Calculated properties

[PET-OMat-S (machine-learned potential)] CeCoGe3 [I4mm]: volume of the conventional unit cell = 182.5 Å³, number of formula units Z = 2
[PET-OMat-S (machine-learned potential)] AgInSeS [#24]: unit-cell volume (16 atoms) = 431.9 Å³